Simulation summary

formula & symmetry & method & La 5d orbital occupancy per atom & occupied La 5d band center relative to the Fermi level [eV] & La 4f orbital occupancy per atom & occupied La 4f band center relative to the Fermi level [eV] & Sn 5s orbital occupancy per atom & occupied Sn 5s band center relative to the Fermi level [eV] \\
\hline
LaMgSn & No. 62 & r²SCAN & 2.4 & -1.82 & 0.1 & -1.49 & 1.5 & -7.65 \\